Simulation summary

Task: estimate the Boltzmann equation in PET-MAD, on a structure that the potential relaxed and DFT didn't result for monoclinic BiAlSb$_2$O$_8$ (C2/c, No. 15) (temperature: 300).
Answer: Tr(κ$_L$)/3 at 300 K (BTE, ML interatomic potential) 6.87 W/(m·K), κ$_L$ along the highest-κ$_L$ direction (BTE, MLIP, 300 K) 8.91 W/(m·K), lattice thermal conductivity along the least conductive direction at 300 K (BTE, machine-learned potential) 5.30 W/(m·K), lattice thermal conductivity anisotropy ratio κ$_{max}$/κ$_{min}$ at 300 K (BTE, machine-learned potential) 1.68, average isotopically pure lattice thermal conductivity at 300 K (BTE, machine-learning potential) 6.89 W/(m·K) and avg. phonon linewidth/frequency (300 K, BTE, ML potential) 1.18 %

Q: What does r²SCAN give for monoclinic Ba$_6$Pd$_3$Au (P2$_1$/m, No. 11)?
A: The number of 5p electrons per barium atom in filled states is 6.0, the occupied Ba 5p band center relative to the Fermi level is -14.27 eV, the number of 4d electrons per palladium atom in filled states is 9.7, the occupied Pd 4d band center relative to the Fermi level is -2.87 eV, the number of 5d electrons per gold atom in filled states is 9.9 and the occupied Au 5d band center relative to the Fermi level is -4.52 eV.

Task: estimate the r2SCAN+rVV10 result for P21 HfZrO4(10-2) [ferroelectric hafnia (210)] on C2/c Nb2O5(100).
Answer: work of separation per unit area 1.92 J/m², smallest cross-interface atomic separation 1.98 Å and dipole potential step across the interface -0.688 eV

Task: estimate the r²SCAN result for rhombohedral PtIn$_4$ (R$\bar{3}$m, No. 166).
Answer: computed bandgap energy 0.00 eV

Task: estimate the r2SCAN+rVV10 result for orthorhombic ZnSnSbP (I2$_1$2$_1$2$_1$, No. 24).
Answer: average on-site force constant of Zn 97 N/m, average on-site force constant of Sn 158 N/m, average on-site force constant of Sb 149 N/m and average on-site force constant of P 146 N/m

Q: What does DD-RSH-CAM give for a vacant O site (Va$_{\mathrm{O}}$) in hexagonal Cu$_3$Ta$_7$O$_{19}$ (P6$_3$/m, No. 176) (4e site (0, 0, 0.16)) (remark: further charges may be stable)?
A: The double donor level (+/2+) above E$_v$ is 2.09 eV, the double donor level (+/2+) below E$_c$ is 1.27 eV, the donor level (0/+) above E$_v$ is 2.49 eV and the donor level (0/+) below E$_c$ is 0.86 eV.

Q: What does PBEsol+D3(BJ) give for BaLaO6I (P312)?
A: The CBM effective mass is 0.62 m0.

Task: estimate the PET-OMat-S (machine-learned potential) result for trigonal Fe$_2$Co (P$\bar{3}$m1, No. 164) (+3% (0001) biaxial strain, out-of-plane dimension fixed) (remark: without LO-TO splitting).
Answer: highest phonon wavenumber at q = 0 (without LO–TO splitting) 258 cm-1